Computed values

r2SCAN predicts that Sr2CoB10 (Pbam) has an elastic constant (C11) of 335 GPa, an elastic constant (C12) of 97.6 GPa, an elastic constant (C13) of 41.2 GPa, an elastic constant (C22) of 347 GPa, an elastic constant (C23) of 38.2 GPa and an elastic constant (C33) of 405 GPa.
r2SCAN predicts that Bi2S6O21 (P-1, #2) has an elastic constant (C11) of 62.7 GPa, an elastic constant (C12) of 22.8 GPa, an elastic constant (C13) of 17.1 GPa, an elastic constant (C22) of 79.9 GPa, an elastic constant (C23) of 28.7 GPa and an elastic constant (C33) of 41.9 GPa.
r2SCAN predicts that AgAlSbS4 (Imma) has an elastic constant (C11) of 108 GPa, an elastic constant (C12) of 43.3 GPa, an elastic constant (C13) of 52.5 GPa, an elastic constant (C22) of 118 GPa, an elastic constant (C23) of 73.6 GPa and an elastic constant (C33) of 96.3 GPa.
r2SCAN+U gives NiNb3P6O24 (P1, #1) an elastic constant (C24) of -9.3 GPa, an elastic constant (C25) of -4.1 GPa, an elastic constant (C26) of -1.1 GPa, an elastic constant (C34) of -2.7 GPa, an elastic constant (C35) of 2.0 GPa and an elastic constant (C36) of -0.7 GPa.